{"compound": "Cr2Fe5", "space_group": "No. 139", "method": "r2SCAN", "average QTAIM charge of Cr [e]": 0.19, "average QTAIM charge of Fe [e]": -0.08}
{"compound": "C54 TiGe2", "space_group": "Fddd", "system": "-2% biaxial strain in the (100) plane", "method": "LDA", "density of electronic states g(E) within roughly 0.2 eV on either side of the Fermi level [states/eV per atom]": 0.324, "strain energy [meV atom⁻¹]": 13.33, "average in-plane stress (σxx + σyy)/2 (tensile > 0) [GPa]": -7.261}